## Zn2AlCr3S8 [R-3m], at 600 K
r²SCAN results
median mean free path of heat-carrying phonons: 81 nm
median speed of heat-carrying phonons: 3.4 km/s
median phonon scattering time for heat-carrying modes: 21 ps

## Y2CrSbO7 [#74], at 600 K
r2SCAN+U results
median mean free path of heat-carrying phonons: 10 nm
median speed of heat-carrying phonons: 3.8 km/s
median phonon scattering time for heat-carrying modes: 2.2 ps

## monoclinic strontium metaniobate, at 300 K
r²SCAN results
median mean free path of heat-carrying phonons: 22 nm
median speed of heat-carrying phonons: 3.0 km/s
median phonon scattering time for heat-carrying modes: 6.7 ps

## wurtzite silicon carbide, at 300 K
r²SCAN results
median mean free path of heat-carrying phonons: 950 nm
median speed of heat-carrying phonons: 7.1 km/s
median phonon scattering time for heat-carrying modes: 100 ps

## YInSe3 [#156], at 300 K
r2SCAN+rVV10 results
median mean free path of heat-carrying phonons: 41 nm
median speed of heat-carrying phonons: 1.7 km/s
median phonon scattering time for heat-carrying modes: 22 ps

## CuZrTiO5 [P212121], at 600 K
r²SCAN results
median mean free path of heat-carrying phonons: 8.8 nm
median speed of heat-carrying phonons: 3.2 km/s
median phonon scattering time for heat-carrying modes: 2.8 ps

## Ba2CaCuGa2F14 [#15], at 300 K
r²SCAN results
median mean free path of heat-carrying phonons: 14 nm
median speed of heat-carrying phonons: 2.1 km/s
median phonon scattering time for heat-carrying modes: 6.1 ps

## CaScIrO6 [#163], at 300 K
r²SCAN results
median mean free path of heat-carrying phonons: 31 nm
median speed of heat-carrying phonons: 2.5 km/s
median phonon scattering time for heat-carrying modes: 12 ps

## YAgCr2O8 [#119], at 300 K
r²SCAN results
median mean free path of heat-carrying phonons: 8.8 nm
median speed of heat-carrying phonons: 2.4 km/s
median phonon scattering time for heat-carrying modes: 3.3 ps

## Li2BeSiTe4 [I-4], at 300 K
r2SCAN+rVV10 results
median mean free path of heat-carrying phonons: 83 nm
median speed of heat-carrying phonons: 1.7 km/s
median phonon scattering time for heat-carrying modes: 42 ps

## AcPaS4 [#123], at 600 K
r2SCAN+rVV10 results
median mean free path of heat-carrying phonons: 12 nm
median speed of heat-carrying phonons: 2.6 km/s
median phonon scattering time for heat-carrying modes: 5.3 ps

## Cs3NaPb4 [Cmcm], at 300 K
r²SCAN results
median mean free path of heat-carrying phonons: 9.8 nm
median speed of heat-carrying phonons: 0.88 km/s
median phonon scattering time for heat-carrying modes: 8.9 ps